First-principles data

With PET-OMat-S (machine-learned potential), we obtain for Nb1 V1 W2 in P2/m, monoclinic a unit cell volume (8 atoms) of 127.9 Å³.

With DFT (PBE), we obtain for Au1 Br3 Rb1 in C2/m, monoclinic a unit cell volume (Z = 4) of 730.9 Å³ and a volume per atom of 36.54 Å³.

Calculations on bcc K with DFT (PBEsol) yield a unit cell volume (2 atoms) of 141.5 Å³.

With MACE-MPA-0+D3(BJ) (machine-learned potential), we obtain for cinnabar-type HgO a unit cell volume (Z = 3) of 101.1 Å³.

Calculations on Sb4As3 in R-3m with r2SCAN+rVV10 yield a unit cell volume (hexagonal axes, 42 atoms) of 1120 Å³.

With r2SCAN meta-GGA, we obtain for Ga1 Pt1 Zr1 in Pnma, orthorhombic a unit cell volume (Z = 4) of 211.1 Å³.

Calculations on Ta2AlC MAX phase with PET-MAD-S 1.6 (machine-learned potential) yield a unit cell volume of 114.2 Å³, a number of formula units Z of 2 and a volume per atom of 14.28 Å³.

Calculations on CdIn2GeSb4 in I-42m with SG4 yield a unit cell volume of 523.1 Å³ and a number of formula units Z of 2.

With r2SCAN meta-GGA, we obtain for Ce1 O6 Pa1 Y1 in Cmmm, orthorhombic a unit cell volume (36 atoms) of 469.4 Å³.

With DFT-LDA, we obtain for Ru1 Si1 Y1 in P4/nmm, tetragonal a unit cell volume (Z = 2) of 110.2 Å³.

Calculations on Al1 Ti1 W1 in P-6m2, hexagonal with PW91 yield a unit cell volume of 48.07 Å³ and a number of atoms in the cell of 3.

With HSE06 hybrid DFT, we obtain for Ge in R-3m, rhombohedral (remark: doubtful) a unit cell volume (hexagonal axes, 3 atoms) of 57.16 Å³.